Simulation summary

With r2SCAN+rVV10, we obtain for Tl3AsO4 [P-3] a theoretical bandgap energy of 2.74 eV.